DFT results

r²SCAN predicts that SrMgAg2 (R-3m) has a unit cell volume (hexagonal axes) of 314.8 Å³, a number of atoms in the cell of 12 and a volume per atom of 26.23 Å³.

r²SCAN+SOC gives Zn₃YMg₂ (P4/mmm, no. 123) a unit cell volume of 113.4 Å³ and a number of formula units Z of 1.

r²SCAN predicts that HfCs₂O₃ (Cmcm, no. 63) has a unit cell volume (Z = 4) of 516.7 Å³ and a volume per atom of 21.53 Å³.

HSE predicts that LiLuO2 (I41/amd) has a unit cell volume of 193.1 Å³, a number of atoms in the cell of 16 and a volume per atom of 12.07 Å³.

HSE predicts that LuOF (R-3m) has a unit-cell volume (hexagonal axes) of 225.4 Å³ and a number of atoms in the cell of 18.

GGA-PBE predicts that ScRbF₄ (P4/mbm, no. 127) has a unit cell volume (Z = 2) of 214.2 Å³.

MACE-MPA-0+D3(BJ) (machine-learned potential) gives wurtzite BeS a conventional cell volume of 57.07 Å³, a number of atoms in the cell of 4 and a volume per atom of 14.27 Å³.

GGA-PBEsol gives Y2Ir3Ga (P63/mmc) a volume of the conventional unit cell of 209.7 Å³, a number of formula units Z of 2 and a volume per atom of 17.48 Å³.

r²SCAN+rVV10 predicts that Rh₄MnZr₅ (P4/mmm, no. 123) has a unit cell volume of 171.5 Å³, a number of formula units Z of 1 and a volume per atom of 17.15 Å³.

GGA-PBEsol gives CdHg4S2Se3 (Imm2) a volume of the conventional unit cell (20 atoms) of 548.6 Å³.

r²SCAN+rVV10 predicts that NiNbTe₂ (Pmna, no. 53) has a conventional cell volume of 364.3 Å³ and a number of formula units Z of 4.

GGA-PBEsol gives Li2PtGa (F-43m) a conventional cell volume of 214.9 Å³ and a number of formula units Z of 4.